Calculated properties

r²SCAN (on a learned potential's structures, which DFT didn't relax again where its forces were small, with any size correction from that potential's own relaxations) run on Mg2Sn3O8 [P63mc, no. 186] (remark: here with no correction for the supercell's size) finished: migration barrier for O by vacancies in all three directions = 1.75 eV